DFT results

Formula	Space group	System	lab value	Theory	Remark	Result
amorphous Hf72Ti28 oxide	-	-	-	r2SCAN+rVV10	a learned potential made the glass	electronic dielectric constant 4.73; static dielectric constant 21.4
zincblende BAs	-	diffusion of interstitial hafnium, q = +2	-	DFT (r2SCAN)	this method missed its lab check	migration barrier (in all three dimensions) 2.40 eV
At6 Cs2 K1 Sc1	Fm-3m	-	-	r2SCAN+rVV10	-	volume 49.8 Å³/atom
Sc2Pd2Zn3	C2/m	-	-	DFT (r2SCAN)	-	reflectance (450 nm) 46 %; reflectance (550 nm) 55 %; reflectance (633 nm) 59 %; reflectance (650 nm) 61 %
YSc3Pd8Cu4	Immm	+1.5% uniaxial strain along [001], other dimensions held	-	DFT (PBEsol)	-	theoretical band gap 0.00 eV
ZnGaAlO4 (zinc gallium aluminum oxide)	Imma	vacant zinc site (Va_{Zn}), in the growth that favours it most	-	r2SCAN with HSE06 band edges	-	formation energy with Fermi level at valence band top (charge +4) 1.96 eV; formation energy with Fermi level at valence band top (charge +2) 2.66 eV; formation energy with Fermi level at valence band top (charge -1) 5.87 eV; formation energy with Fermi level at valence band top (charge -2) 8.10 eV
film of Nb0.6Si0.4O2.3 on GaN	-	-	-	DFT (r2SCAN)	a learned potential made the glass	insulator density 3.01 g/cm³; insulator's optical permittivity 3.03
HfNi4P2 (hafnium nickel phosphide)	P42/mnm	-	-	DFT (r2SCAN)	-	colour CIELAB (L*) 71; colour CIELAB (a*) 3; colour CIELAB (b*) 1
SrCa2LaTe4 (strontium calcium lanthanum telluride)	P2/m	-	-	r2SCAN+rVV10	-	permittivity at 633 nm (ε1) 4.7; permittivity at 633 nm (ε2) 0.57
Mg1 Na2 S1 Te2 Zn1	Cm	-	-	DFT (PBEsol)	-	formation energy -0.85 eV/atom
Br1 C1 La1 N2	P21/m	at 300 K	-	DFT (r2SCAN)	-	cubic forces at classical thermal displacements percent of harmonic 15; four phonon percent of heat carrying phonons scattering 9; tunnelling percent of conductivity 4
Cl6 Ge2 Ni1	P-3	-	-	DFT-LDA	-	lowest optical phonon at the zone centre (negative if imaginary) 80.13 cm⁻¹
ZnMnF4 (zinc manganese fluoride)	Cc	-	-	r2SCAN+U	-	energy above hull 49 meV/atom; density 4.68 g/cm³
intermetallic PtCu8	I4/mmm	-	-	DFT (r2SCAN)	-	states at Fermi level with spin-orbit coupling 0.29 per eV per atom; cohesive energy with spin-orbit coupling 4.10 eV/atom
Al7 As3 Bi2 P2	R3m	-	-	SevenNet-0 (machine-learned potential)	-	volume 24.9 Å³/atom
TlAgTe	Pnma	Ag vacancy, in the growth that favours it most	-	r2SCAN+rVV10 with HSE06 band edges	-	formation energy with Fermi level in mid gap -0.11 eV
YAgSe2 (yttrium silver selenide)	P3m1	-	-	r2SCAN+rVV10	-	electron density of states mass 2.4 m_e; effective density of conduction states at 300 K 9.5e+19 per cm³; distance to the next conduction band 1.49 eV; hole mass 0.79 m_e; hole density of states mass 2.3 m_e; effective density of valence states at 300 K 8.8e+19 per cm³
Bi2Te4O11	C2/c	-	-	hybrid DFT (HSE06)	-	theoretical band gap 4.15 eV
SrIr2O4	Pnma	(100) surface	-	DFT (r2SCAN)	may be polar	surface energy 1.39 J/m2
ordered Mg0.75Cd0.25O	R-3m	-	-	rSCAN	-	theoretical band gap 2.95 eV
Ca6IrAg5	Cmmm	-	-	DFT (r2SCAN)	-	elastic constant (C11) 77.0 GPa; elastic constant (C12) 26.6 GPa; elastic constant (C13) 34.7 GPa; elastic constant (C22) 72.1 GPa; elastic constant (C23) 36.0 GPa; elastic constant (C33) 62.6 GPa
Sr2ZrO4 (strontium zirconium oxide)	Pbam	-	-	r2SCAN shifted to the HSE06 gap	-	onset of direct absorption at 1 per μm 5.44 eV; theoretical onset above band gap 0.33 eV; onset of direct absorption at 10 per μm 6.07 eV; direct absorption at 589 nm 0.00 per μm; efficiency of an ideal solar cell 0.5 μm thick by direct absorption 0.0 %
Ni10Sn5P3 (nickel tin phosphide)	P-1	-	-	DFT (r2SCAN)	-	states at the Fermi level 0.39 per eV per atom
Ba3MnTa2O9 (barium manganese tantalum oxide)	P-3m1	-	static permittivity 22 (perovskite, ceramic, annealed in N2, at 11.4 GHz)	r2SCAN+U and HSE06	-	static dielectric constant 36.6
alpha-Li3BN2	-	-	-	DFT (r2SCAN)	-	shear modulus 52 GPa; Young's modulus 126 GPa
P2 Ra2 S6	P21/c	-	-	r2SCAN+rVV10	-	mean electron effective mass 1.00 m_e
intermetallic Hf2Al	Cmcm	-	-	WC	-	volume 19.5 Å³/atom
Y2SnTe (yttrium tin telluride)	P4/mmm	-	-	r2SCAN+rVV10	-	permittivity at 633 nm (ε1) 5.1; permittivity at 633 nm (ε2) 9.9
B20 RuSi	-	substitutional iridium on the ruthenium site (Ir_{Ru}), 1 in 16	-	DFT (PBEsol)	doubtful	net spin moment of the cell 0.471 μB; largest spin moment on one atom 0.056 μB
intermetallic Y3Pd2Cd	P4/mmm	-	-	r2SCAN+rVV10	doubtful: it includes the strain energy of another functional's geometry	formation energy -0.74 eV/atom
As1 La4 N2	Cmcm	-	-	DFT (r2SCAN)	-	volume 23.0 Å³/atom
roquesite (CuInS2)	-	-	-	HSEsol	the highest polar mode's	TO phonon at Γ 333 cm⁻¹